Calculated properties

When monoclinic NaC₂O₃N₂H₃ (space group P2₁/m, #11) is calculated with DFT (r2SCAN), the mass-specific isochoric heat capacity at 298 K is 1.06 J g⁻¹ K⁻¹.
We ran r²SCAN+U+rVV10 on rhombohedral Cl₈MnNa₃Tl₃ (space group R-3m, #166) and found that its V_zz at the Na nucleus is 0.33 ×10²¹ V/m², its electric field gradient asymmetry η at the sodium nucleus is 0.13, its Na quadrupolar coupling magnitude is 0.838 MHz, its highest Na NQR frequency is 0.420 MHz, its V_zz at the Tl nucleus is -9.32 ×10²¹ V/m² and its electric field gradient asymmetry η at the thallium nucleus is 0.35.